Computed values

Crystal  Space group  System  Theory  ΔM_tot [Bohr magnetons]
BaSiN2  Cmce  neutral Si vacancy, Si-rich  DFT (r2SCAN)  0.0